Simulation summary

delafossite CuInO2 (R-3m); r²SCAN; density: 6.39 g/cm³; energy above competing phases: 21 meV/atom; cohesive energy: 4.32 eV/atom
Zn3BeO4 (Pmn21); r²SCAN; bulk over shear modulus: 2.74; longitudinal sound speed: 6.74 km/s; transverse sound speed: 3.34 km/s; mean sound speed: 3.75 km/s; Debye temperature: 513 K; minimum lattice thermal conductivity: 1.6 W/(m K)
Sc4RuZn3 (P4/mmm); r²SCAN; states at the Fermi level: 0.61 per eV per atom
Ni5Rh4 (I4/mmm); r²SCAN; largest atomic moment: 1.04 μB; magnetisation: 0.87 T; size of the spin polarisation at Fermi level: 38 %; lead of parallel spins over the best other order: 50 meV per magnetic atom
SrHfO3 (Cmcm); MACE-MPA-0 (machine-learned potential); lowest optical phonon at the zone centre (negative if imaginary): 59.86 cm⁻¹
AgMgIn4Se8 (R3m); r²SCAN+rVV10; interband ε2 (0.5 eV): 15; interband ε2 (0.75 eV): 5.4; interband ε2 (1 eV): 3.1; interband ε2 (1.25 eV): 2.2; interband ε2 (1.5 eV): 2.1; interband ε2 (2 eV): 2.2
C2H4N2Te2 (P21/c); GW (G₀W₀@HSE06); theoretical band gap: 2.75 eV
Rh3Ga2Al (P4/mmm); r²SCAN; formation energy: -0.87 eV/atom
MgLaNi2As2 (P-3m1); SevenNet-0 (machine-learned potential); lowest optical phonon at the zone centre (negative if imaginary): 74.67 cm⁻¹
LaRh2PtB2 (Cmmm); r²SCAN; volume: 14.0 Å³/atom
Zr5Si2As2 (Cmce); r²SCAN; formation energy: -1.14 eV/atom
Cs2Sn2Sb2Te (C2/m); r²SCAN+rVV10; states at Fermi level with spin-orbit coupling: 0.26 per eV per atom